DFT results

| compound | symmetry | theory | remark | result |
|---|---|---|---|---|
| GdAl2 | Fd-3m | DFT-PBEsol | - | total magnetic moment 7.39 μB per formula unit |
| Hg3CdO4 (mercury cadmium oxide) | P-43m | DFT (r2SCAN) | - | net magnetic moment 0.00 μB/formula unit |
| Mn2Fe3Ni5 intermetallic | P4/mmm | WC | another spin order may be lower | net magnetic moment 12.68 μB per formula unit |
| VIr intermetallic | Pm-3m | hybrid DFT (HSE06) | - | net moment 1.97 μB/formula unit |
| KSrSb (potassium strontium antimonide) | P4/nmm | optB86b-vdW | - | total magnetization 0.00 μB per formula unit |
| Y4Ge | P21/c | DFT (r2SCAN) | the magnetic order is undecided | net moment 1.79 μB/formula unit |
| CsGdGeS4 | P21 | r²SCAN+rVV10 | - | total spin moment per formula unit 0.00 μB |
| MnIn intermetallic | P4/mmm | r²SCAN+SOC | other calculations of this phase find no net moment | net moment 3.76 μB/formula unit |
| Fe3NiAu4 | P2/m | DFT (LDA) | another spin order may be lower | total magnetization 8.40 μB per formula unit |
| Ca4AgTiN2 (calcium silver titanium nitride) | Amm2 | DFT (r2SCAN) | another spin order may be lower | magnetic moment 3.09 μB per formula unit |
| ScHfCN | P4/nmm | DFT (r2SCAN) | - | total magnetic moment 0.00 μB/formula unit |
| Cr3Cl5F | Cmmm | r²SCAN+U+rVV10 | - | magnetic moment 0.00 μB/formula unit |
| NiRhF6 | R-3 | PBEsol+SOC | - | total spin moment per formula unit 2.78 μB |
| CaEu4F10 (calcium europium fluoride) | Immm | DFT (r2SCAN) | - | total magnetic moment 28.00 μB per formula unit |
| CaV2Se4 (calcium vanadium selenide) | Pnma | DFT-PBEsol | another spin order may be lower | net moment 4.00 μB/formula unit |
| TaOs intermetallic | P4/mmm | DFT (r2SCAN) | the magnetic order is undecided | total magnetic moment 0.19 μB per formula unit |